Computed values

| compound | symmetry | case | method | result |
|---|---|---|---|---|
| Rb3CuCl5 | Ibam | - | r2SCAN+rVV10 | magnetisation 0.044 T |
| K<sub>6</sub>Po<sub>2</sub>O | P-3m1 | - | r2SCAN+rVV10 shifted to the HSE06 gap | calculated onset above band gap 0.04 eV; onset of direct absorption at 10 per μm 3.06 eV; direct absorption at 589 nm 0.35 per μm; efficiency of an ideal solar cell 0.5 μm thick by direct absorption 18.7 % |
| Ag<sub>2</sub>CdO<sub>4</sub> | I4<sub>1</sub>/amd | for T = 600 K | r²SCAN | lattice thermal conductivity within one 100 nm grain (a) 7.5 W/(m K); lattice thermal conductivity within one 100 nm grain (b) 7.5 W/(m K); lattice thermal conductivity within one 100 nm grain (c) 0.81 W/(m K) |
| TaPtAl | F-43m | for T = 600 K | r²SCAN | frequency below which heat is carried (50%) 78 cm-1; frequency below which heat is carried (90%) 119 cm-1 |
| U<sub>2</sub>IrC<sub>2</sub> | I4/mmm | - | r²SCAN | states at Fermi level with spin-orbit coupling 0.87 per eV per atom |
| ThOs<sub>2</sub>SiC | Cmcm | (110) face | r²SCAN | surface energy 2.1 J/m2 |
| SnGeSi2 | I-42d | - | r²SCAN | electron Frohlich coupling 0.007; electron polaron binding 0.19 meV; electron polaron mass 0.26 m_e; hole Frohlich coupling 0.007; hole polaron binding 0.18 meV |
| HfSTe | P-3m1 | randomly substituted solid solution | HSE | gaps to the conduction edge at other points (M) 0.82 eV; gaps to the conduction edge at other points (near k = (0, 0.29, 0.26)) 0.94 eV |
| HgCN<sub>2</sub> (mercuric cyanamide) | P2<sub>1</sub>/c | - | r2SCAN+rVV10 | net magnetic moment 0.0 μB/atom |
| Rb<sub>3</sub>Sc(PO<sub>4</sub>)<sub>2</sub> | P-3m1 | - | HSE | calculated least direct gap 6.28 eV; calculated band gap with spin-orbit coupling 6.20 eV |
| MgZrIr2 | P4/mmm | - | r²SCAN | width of hyperbolic range 0.00 eV; mean interband ε2 from 800 to 2500 nm 40 |
| LaZn<sub>2</sub>AsN | Cmcm | - | r²SCAN | volume 17 Å³/atom |